{"compound": "monoclinic K2PuOs3O12", "space_group": "C2, no. 5", "system": "Mössbauer hyperfine parameters of 189Os", "method": "r2SCAN", "mean isomer shift against a source of ¹⁸⁹Ir [mm/s]": -0.66}